| formula | space group | system | theory | result |
|---|---|---|---|---|
| (1 1 0) β-In2S3 surface | - | terminated by a half layer of In, with In3S6 beneath, from the bulk band edges | DFT-HSE06 | valence band maximum below the vacuum level 6.84 eV |
| Ca3RuGa3 | C2/m | - | DFT-r2SCAN | shortest Ru–Ga distance 2.45 Å; smallest gallium–gallium separation d_min 2.56 Å; shortest Ca–Ga distance 3.04 Å; shortest Ca–Ru distance 3.11 Å |
| C18H14N4O2 | P-1 | - | r2SCAN+rVV10 | hull distance 193 meV per atom; cohesive energy (E_coh) 5.28 eV atom⁻¹; ρ 1.53 g/cm³ |
| In5Ni4La2 | Fmmm, #69 | - | DFT-r2SCAN | volume-normalised absorption cross-section of a small spherical particle in water over 400–700 nm 17 μm²/μm³; volume-normalised absorption cross-section of a small spherical particle in water over 700–1350 nm 6.0 μm²/μm³ |